DFT results

When ZrPt2Mg (P42/mmc) is calculated with r2SCAN+SOC, the volume of the unit cell is 278.2 Å³, the number of atoms in the cell is 16 and the volume per atom is 17.39 Å³.